formula  symmetry  system  method  remark  result
tetragonal RbK₂ReO₄  I4̄  +1.6% biaxial strain in the (001) plane  HSE  -  lowest zone-centre optic mode frequency (negative when imaginary) 74.23 cm⁻¹
tetragonal Ga₂Ge₂As  I4₁/amd  start: r²SCAN  G0W0@r2SCAN  -  G0W0 electron lifetime at 2 eV 10.3 fs; inelastic mean free path (IMFP) of 2 eV electrons from G₀W₀ 5.4 nm; G0W0 hole lifetime at 2 eV 3.3 fs; inelastic mean free path (IMFP) of 2 eV holes from G₀W₀ 1.7 nm; inelastic mean free path (IMFP) of 5 eV electrons from G₀W₀ 2.2 nm
orthorhombic Mg₅AuIn₂  Pbam  -  r²SCAN  -  bare intraband plasma frequency ħω_p 5.92 eV; minimum unscreened plasma energy over polarizations 5.56 eV; lowest plasmon energy 11.25 eV; −ε1/ε2 at 633 nm 1.4; solar absorptance at zero transmittance 18 %; luminous transmittance T_lum for a 10 nm thin film 17 %
sillimanite (Al₂SiO₅)  Pnma  electrons as charge carriers  HSE06 + SOC  -  thermopower S with 1e+18 carriers/cm³ at 900 K -526 μV K⁻¹; thermopower S with 1e+19 carriers/cm³ at 900 K -330 μV K⁻¹; thermopower S with 1e+20 carriers/cm³ at 900 K -149 μV K⁻¹
tetragonal CoPd₃Cu₂  P4/mmm  -  r²SCAN  -  electric field gradient Vzz at Co -5.40 ×10²¹ V/m²; quadrupole asymmetry parameter for cobalt 0.00; absolute value of the nuclear quadrupole coupling constant of cobalt 54.8 MHz; highest nuclear quadrupole resonance frequency of cobalt 11.8 MHz; electric field gradient Vzz at Cu -0.90 ×10²¹ V/m²; quadrupole asymmetry parameter for copper 0.00
IrCuAl2  Fm-3m  -  PET-OMat-S (machine-learned potential)  -  Hill shear modulus 46.66 GPa; Young's modulus (Voigt–Reuss–Hill average) 128.1 GPa; c11 186.6 GPa; c12 158.4 GPa; c44 97.85 GPa; Poisson's ratio (Hill) 0.373
hexagonal V₂OsC  P6₃/mmc  -  r²SCAN  -  ΔEf -0.47 eV/atom
orthorhombic CmPoCl  Pnma  -  r2SCAN+rVV10 shifted to the HSE06 gap  -  calculated energy difference ΔE (absorption onset minus band gap) 0.47 eV; photon energy hν at the 10 per micron onset of direct absorption 2.16 eV; α at 589 nm (direct transitions only) 6.5 per μm; ideal solar cell efficiency η (thickness L = 0.5 μm, direct absorption) 17.7 %
orthorhombic RbCdAuS₂  Pcca  -  r2SCAN and r2SCAN+rVV10  -  optical dielectric constant 4.68; lattice contribution to the permittivity ε_latt 4.10; index of refraction 2.16; linear birefringence 0.258; electronic zero-frequency reflectivity R(0) 0.135; electronic polarizability αe 17.5 Å³ per formula unit
hexagonal Am (americium)  P6₃/mmc  -  r²SCAN  -  absorption cross section per unit volume of a small sphere in water from 400 to 700 nm 16 μm²/μm³; absorption cross section per unit volume of a small sphere in water from 700 to 1350 nm 5.3 μm²/μm³
Ga in place of Ge at the interface of Al(001) on Ge(001)  -  1.55×10¹⁴ per cm²  HSE  an idealized interface; the same calculation in r2SCAN failed its lab check  n-type Schottky barrier ΦBn 0.53 eV; Schottky barrier height to p-type material, φBp 0.22 eV
hexagonal Sc₃Pd₅Ag  P6₃/mcm  -  r²SCAN  -  wavelength of the dip in R(λ) 530 nm; reflectivity at the dip wavelength 40 %
SiSeS  I212121  -  Meep, on r2SCAN with the gap of HSE06  -  polarization extinction ratio (PER) of the wire grid at 193 nm 30.3 dB; transmission of the wire grid at 193 nm 26 %
rhombohedral NiB₄  R3̄m  -1.6% biaxial strain in the (0001) plane  DFT-LDA  -  mean atomic volume 6.9 Å3/atom
monoclinic CCl₃F₃Ge  C2/m  +3% uniaxial strain along [100]  evGW@r2SCAN  -  calculated minimum direct band gap 9.757 eV
YMgZn  P-62m  -  r²SCAN  -  superconducting gap parameter Δ 0.090 meV; London length λL 69 nm; SC coherence length (ξ) 600 nm; renormalized Sommerfeld coefficient γ0(1 + λep) 7.7 mJ/(K² mol of formula units); D(EF) including both spins 0.74 per eV per atom; unscreened plasma frequency 3.5 eV